| crystal | space group | functional | density of states at the Fermi energy [per eV per atom] |
|---|---|---|---|
| Ca4RuSn | C2/c, monoclinic | r2SCAN | 0.50 |